Compound	Space group	Functional	Result
Ba2MoO5	I4mm, #107	DFT-r2SCAN	DOS effective mass md* of the conduction band 3.1 m_e; conduction band effective density of states Nc at room temperature 1.4e+20 per cm³; energy difference between the first and second conduction bands 0.84 eV; hole effective mass mh* 12 m_e; mdh* 18 m_e; NV (300 K) 1.9e+21 per cm³
Cs2LiTlBr6	Fm-3m, #225	r²SCAN+rVV10	DOS effective mass md* of the conduction band 0.29 m_e; conduction band effective density of states Nc at room temperature 4e+18 per cm³; energy difference between the first and second conduction bands 4.66 eV; hole effective mass mh* 1.7 m_e; mdh* 6.4 m_e; NV (300 K) 4e+20 per cm³
CeRh2O5	Pnma	DFT-r2SCAN	DOS effective mass md* of the conduction band 24 m_e; conduction band effective density of states Nc at room temperature 3e+21 per cm³; energy difference between the first and second conduction bands 0.00 eV; hole effective mass mh* 5.1 m_e; mdh* 10 m_e; NV (300 K) 8.5e+20 per cm³
InOF	Fddd	DFT-r2SCAN	DOS effective mass md* of the conduction band 0.27 m_e; conduction band effective density of states Nc at room temperature 3.4e+18 per cm³; energy difference between the first and second conduction bands 4.56 eV; hole effective mass mh* 1.0 m_e; mdh* 1.2 m_e; NV (300 K) 3.5e+19 per cm³
Cs3CeEr3Se8	R-3m, #166	r²SCAN+rVV10	DOS effective mass md* of the conduction band 27 m_e; conduction band effective density of states Nc at room temperature 3.4e+21 per cm³; energy difference between the first and second conduction bands 0.18 eV; hole effective mass mh* 1.1 m_e; mdh* 2.4 m_e; NV (300 K) 9.2e+19 per cm³
Ba2CeAg5S6	C2/m, #12	DFT-r2SCAN	DOS effective mass md* of the conduction band 0.68 m_e; conduction band effective density of states Nc at room temperature 1.4e+19 per cm³; energy offset of the next same-spin conduction band 0.25 eV; energy offset to the CBM of the other spin channel 0.11 eV; mdh* 16 m_e; NV (300 K) 1.5e+21 per cm³
SrTi4O8	P-1, #2	r²SCAN+U	DOS effective mass md* of the conduction band 3.6 m_e; conduction band effective density of states Nc at room temperature 1.7e+20 per cm³; energy offset of the next same-spin conduction band 0.04 eV; hole effective mass mh* 8.2 m_e; mdh* 15 m_e; NV (300 K) 1.5e+21 per cm³
Na4Au2BiAs	Amm2, #38	DFT-r2SCAN	DOS effective mass md* of the conduction band 0.41 m_e; conduction band effective density of states Nc at room temperature 6.5e+18 per cm³; energy difference between the first and second conduction bands 0.23 eV; hole effective mass mh* 0.28 m_e; mdh* 1.5 m_e; NV (300 K) 4.7e+19 per cm³
CaCd2P2	P-3m1, #164	DFT-r2SCAN	DOS effective mass md* of the conduction band 0.18 m_e; conduction band effective density of states Nc at room temperature 1.9e+18 per cm³; energy difference between the first and second conduction bands 0.09 eV; hole effective mass mh* 0.48 m_e; mdh* 0.92 m_e; NV (300 K) 2.2e+19 per cm³
NaTl2RuF6	Fm-3m, #225	DFT-r2SCAN	DOS effective mass md* of the conduction band 27 m_e; conduction band effective density of states Nc at room temperature 3.6e+21 per cm³; energy offset of the next same-spin conduction band 0.96 eV; hole effective mass mh* 20 m_e; mdh* 14 m_e; NV (300 K) 1.3e+21 per cm³
Al17O21N3	P1, #1	DFT-r2SCAN	DOS effective mass md* of the conduction band 0.39 m_e; conduction band effective density of states Nc at room temperature 6.2e+18 per cm³; energy difference between the first and second conduction bands 1.60 eV; hole effective mass mh* 9.5 m_e; mdh* 11 m_e; NV (300 K) 9.4e+20 per cm³
Sr2SeS	R-3m	r²SCAN+rVV10	DOS effective mass md* of the conduction band 1.0 m_e; conduction band effective density of states Nc at room temperature 2.5e+19 per cm³; energy difference between the first and second conduction bands 2.57 eV; hole effective mass mh* 0.88 m_e; mdh* 1.4 m_e; NV (300 K) 4.2e+19 per cm³
CrH2Cl6	C2/c, #15	r²SCAN+U+rVV10	DOS effective mass md* of the conduction band 6.6 m_e; conduction band effective density of states Nc at room temperature 4.3e+20 per cm³; energy offset of the next same-spin conduction band 0.00 eV; energy offset to the CBM of the other spin channel 2.25 eV; hole effective mass mh* 5.8 m_e; mdh* 3.3 m_e
KBa2Ga2F11	I4/mmm	DFT-r2SCAN	DOS effective mass md* of the conduction band 0.59 m_e; conduction band effective density of states Nc at room temperature 1.1e+19 per cm³; energy difference between the first and second conduction bands 1.52 eV; hole effective mass mh* 13 m_e; mdh* 19 m_e; NV (300 K) 2e+21 per cm³
Ag3CoF6	Immm, #71	r²SCAN+U	DOS effective mass md* of the conduction band 0.54 m_e; conduction band effective density of states Nc at room temperature 9.9e+18 per cm³; energy difference between the first and second conduction bands 1.70 eV; hole effective mass mh* 1.9 m_e; mdh* 6.4 m_e; NV (300 K) 4e+20 per cm³
CsRbSn2Bi2	P3m1	r²SCAN+rVV10	DOS effective mass md* of the conduction band 0.37 m_e; conduction band effective density of states Nc at room temperature 5.6e+18 per cm³; energy difference between the first and second conduction bands 0.30 eV; hole effective mass mh* 0.19 m_e; mdh* 0.65 m_e; NV (300 K) 1.3e+19 per cm³
NaMoTeO6	P-31c, #163	DFT-r2SCAN	DOS effective mass md* of the conduction band 6.8 m_e; conduction band effective density of states Nc at room temperature 4.5e+20 per cm³; energy offset of the next same-spin conduction band 0.01 eV; hole effective mass mh* 2.6 m_e; mdh* 5.2 m_e; NV (300 K) 3e+20 per cm³
Tl3CeSc2S6	C2/m	r²SCAN+rVV10	DOS effective mass md* of the conduction band 1.3 m_e; conduction band effective density of states Nc at room temperature 3.9e+19 per cm³; energy offset of the next same-spin conduction band 0.13 eV; energy offset to the CBM of the other spin channel 0.03 eV; mdh* 18 m_e; NV (300 K) 2e+21 per cm³
CsBeMnS3	Cmcm, #63	DFT-r2SCAN	DOS effective mass md* of the conduction band 6.3 m_e; conduction band effective density of states Nc at room temperature 4e+20 per cm³; energy offset of the next same-spin conduction band 0.00 eV; hole effective mass mh* 1.3 m_e; mdh* 4.1 m_e; NV (300 K) 2.1e+20 per cm³
FeWO4	Pbcn, #60	r²SCAN+U	DOS effective mass md* of the conduction band 10 m_e; conduction band effective density of states Nc at room temperature 8.4e+20 per cm³; energy offset of the next same-spin conduction band 0.00 eV; hole effective mass mh* 45 m_e; mdh* 24 m_e; NV (300 K) 2.9e+21 per cm³
Mn2FeCr3O8	R-3m, #166	r²SCAN+U	DOS effective mass md* of the conduction band 16 m_e; conduction band effective density of states Nc at room temperature 1.6e+21 per cm³; energy offset of the next same-spin conduction band 0.00 eV; hole effective mass mh* 5.0 m_e; mdh* 5.2 m_e; NV (300 K) 3e+20 per cm³
GePN3	P21, #4	DFT-r2SCAN	DOS effective mass md* of the conduction band 0.58 m_e; conduction band effective density of states Nc at room temperature 1.1e+19 per cm³; energy difference between the first and second conduction bands 0.62 eV; hole effective mass mh* 2.5 m_e; mdh* 5.6 m_e; NV (300 K) 3.3e+20 per cm³
KBa2LaS4	P2/m	r²SCAN+rVV10	DOS effective mass md* of the conduction band 0.71 m_e; conduction band effective density of states Nc at room temperature 1.5e+19 per cm³; energy difference between the first and second conduction bands 1.53 eV; hole effective mass mh* 1.4 m_e; mdh* 1.5 m_e; NV (300 K) 4.8e+19 per cm³
BaPdS2	Cmcm, #63	r²SCAN+rVV10	DOS effective mass md* of the conduction band 0.60 m_e; conduction band effective density of states Nc at room temperature 1.2e+19 per cm³; energy difference between the first and second conduction bands 1.29 eV; hole effective mass mh* 1.4 m_e; mdh* 3.8 m_e; NV (300 K) 1.8e+20 per cm³
Ni3(SeO3)3·H2O	P-1	r²SCAN+U	DOS effective mass md* of the conduction band 13 m_e; conduction band effective density of states Nc at room temperature 1.2e+21 per cm³; energy offset of the next same-spin conduction band 0.00 eV; hole effective mass mh* 25 m_e; mdh* 11 m_e; NV (300 K) 9.3e+20 per cm³
triclinic Ag2Mo2O7	-	DFT-r2SCAN	DOS effective mass md* of the conduction band 6.2 m_e; conduction band effective density of states Nc at room temperature 3.9e+20 per cm³; energy difference between the first and second conduction bands 0.12 eV; hole effective mass mh* 3.4 m_e; mdh* 6.8 m_e; NV (300 K) 4.5e+20 per cm³
Tl2CdSiSe4	I-42m	r²SCAN+rVV10	DOS effective mass md* of the conduction band 0.44 m_e; conduction band effective density of states Nc at room temperature 7.3e+18 per cm³; energy difference between the first and second conduction bands 1.61 eV; hole effective mass mh* 0.68 m_e; mdh* 1.3 m_e; NV (300 K) 3.9e+19 per cm³
CrSnIrO6	P42nm, #102	r²SCAN+U	DOS effective mass md* of the conduction band 1.8 m_e; conduction band effective density of states Nc at room temperature 6.2e+19 per cm³; energy offset of the next same-spin conduction band 0.00 eV; energy offset to the CBM of the other spin channel 2.37 eV; hole effective mass mh* 2.6 m_e; mdh* 5.2 m_e
CuFeIBr3	P1, #1	r²SCAN+U+rVV10	DOS effective mass md* of the conduction band 11 m_e; conduction band effective density of states Nc at room temperature 8.9e+20 per cm³; energy offset of the next same-spin conduction band 0.09 eV; hole effective mass mh* 3.7 m_e; mdh* 6.6 m_e; NV (300 K) 4.2e+20 per cm³
Rb2CaCl3F	Immm	r²SCAN+rVV10	DOS effective mass md* of the conduction band 0.44 m_e; conduction band effective density of states Nc at room temperature 7.4e+18 per cm³; energy difference between the first and second conduction bands 0.73 eV; hole effective mass mh* 3.4 m_e; mdh* 3.7 m_e; NV (300 K) 1.8e+20 per cm³
CsRbRu2O8	C2/m, #12	DFT-r2SCAN	DOS effective mass md* of the conduction band 13 m_e; conduction band effective density of states Nc at room temperature 1.1e+21 per cm³; energy offset of the next same-spin conduction band 0.04 eV; hole effective mass mh* 18 m_e; mdh* 15 m_e; NV (300 K) 1.4e+21 per cm³
Sr2Cu2SeSF2	P4mm, #99	DFT-r2SCAN	DOS effective mass md* of the conduction band 0.34 m_e; conduction band effective density of states Nc at room temperature 4.9e+18 per cm³; energy difference between the first and second conduction bands 0.55 eV; hole effective mass mh* 1.2 m_e; mdh* 4.3 m_e; NV (300 K) 2.2e+20 per cm³